Simulation summary

| Crystal | Space group | Method | Energy spacing of the two uppermost valence bands [eV] |
|---|---|---|---|
| Na3VO4·3H2O | R3 | DFT (r2SCAN) | 0.00 |
| Cu(CO)(HSO4) | P2_1/c | r2SCAN+rVV10 | 0.00 |